Computed values

Sr5Ge2N6 (space group C2/c), anion: N by r2SCAN meta-GGA → reaction energy for hydrolysis to NH3 -3.20 eV per H₂O